{"compound": "YMgCo4", "space_group": "F-43m", "method": "DFT-r2SCAN", "formation energy [eV/atom]": -0.07}
{"compound": "Ni2Pt3Cu", "space_group": "P4/mmm", "method": "DFT-r2SCAN", "formation energy [eV/atom]": -0.14}